Task: estimate the r²SCAN result for F in an interstitial position in Hf4SiN3 [#194].
Answer: volume that one added F atom takes up 9.6 Å³ and change of the cell's net moment with one F atom added 0.00 μB